We ran r2SCAN+rVV10 on glassy ZrO2-SiO2-Y2O3 (molar ratio 53.4:33:13.6) (remark: a learned potential made the glass) and found that its vibrational entropy at 300 K is 2.16 k_B per atom and its zero-point energy is 77.2 meV/atom. We ran r2SCAN+rVV10 on amorphous Al61B39 oxide (remark: a learned potential made the glass) and found that its vibrational entropy at 300 K is 1.53 k_B per atom and its zero-point energy is 107 meV/atom. When glassy SiO2-GeO2 (27 mol% GeO2, balance SiO2) is calculated with r2SCAN+rVV10 (remark: a learned potential made the glass; the cells have voids), the vibrational entropy at 300 K is 1.84 k_B per atom and the zero-point energy is 98.1 meV/atom. When amorphous Zr40Hf39Al21 oxynitride with 7% N is calculated with r2SCAN+rVV10 (remark: a learned potential made the glass), the vibrational entropy at 300 K is 2.21 k_B per atom and the zero-point energy is 72.2 meV/atom. When amorphous Al64P25B11 oxide is calculated with r2SCAN+rVV10 (remark: a learned potential made the glass), the vibrational entropy at 300 K is 1.62 k_B per atom and the zero-point energy is 101 meV/atom. We ran r2SCAN+rVV10 on glassy Si0.94Ca0.06O0.28N1.11 (remark: a learned potential made the glass) and found that its vibrational entropy at 300 K is 1.30 k_B per atom and its zero-point energy is 108 meV/atom. We ran r2SCAN+rVV10 on glassy Ta2O5-SiO2-HfO2 (molar ratio 28.2:47.4:24.4) (remark: a learned potential made the glass) and found that its vibrational entropy at 300 K is 2.21 k_B per atom and its zero-point energy is 82.3 meV/atom. When glassy Al2O3-ZrO2-HfO2 (molar ratio 40.8:49.3:9.9) is calculated with r2SCAN+rVV10 (remark: a learned potential made the glass), the vibrational entropy at 300 K is 1.88 k_B per atom and the zero-point energy is 80.6 meV/atom. When amorphous In76Zn24 oxide is calculated with r2SCAN+rVV10 (remark: a learned potential made the glass), the vibrational entropy at 300 K is 2.74 k_B per atom and the zero-point energy is 58.9 meV/atom. We ran r²SCAN on amorphous Ni56Y36Si8 (remark: a learned potential made the glass) and found that its vibrational entropy at 300 K is 4.35 k_B per atom and its zero-point energy is 28.9 meV/atom. When glassy Al0.77La0.23O1.02N0.32 is calculated with r2SCAN+rVV10 (remark: a learned potential made the glass), the vibrational entropy at 300 K is 1.95 k_B per atom and the zero-point energy is 82.4 meV/atom. We ran r2SCAN+rVV10 on glassy Se76As24 (remark: a learned potential made the glass) and found that its vibrational entropy at 300 K is 5.20 k_B per atom and its zero-point energy is 25.3 meV/atom.